Computed values

Formula; Space group; System; Method; Remark; Result
Al7Cu5Y; Imm2; -; r²SCAN; -; "R(450 nm) 62 %; R(550 nm) 62 %; R(633 nm) 61 %; R(650 nm) 60 %"
Ni4TaHf; Imma; -; r²SCAN; -; "CIELAB lightness L* 72; a* coordinate in CIELAB color space 1; b* (CIELAB color) -9; C* (CIELAB color) 9"
SnNi6Sb; P4/mmm; -; r²SCAN; -; "mean Ni Bader volume 11.6 Å3; mean Sn Bader volume 14.9 Å3; mean Sb Bader volume 16.1 Å3"
AlAuMgCa; Cmc21; -; r²SCAN; -; "ε2 at 3 eV excluding the intraband (Drude) term 11; ε2 at 5 eV excluding the intraband (Drude) term 3.8"
Pb3MgTa2O9; P-3m1; -; r²SCAN; -; "Vzz(Mg) -0.113 ×10²¹ V/m²; EFG asymmetry parameter η at the Mg site 0.00; magnitude of the Mg quadrupole coupling constant 0.546 MHz; highest-frequency Mg NQR line 0.164 MHz; Vzz(Ta) 1.81 ×10²¹ V/m²; EFG asymmetry parameter η at the Ta site 0.00"
TiNiAsO6; P-31c; -; HSE; -; computed Eg (direct) 0.80 eV
WUC2 (001) surface; Pnma; slab thickness = 11.0 Å; PBEsol+SOC; -; work function Φ 4.85 eV
inverse perovskite Ti3AlN (111) grown on trigonal HfSe2 (0001); -; -; r2SCAN+rVV10; this method failed a lab check: work of separation; work of separation 1.47 J/m2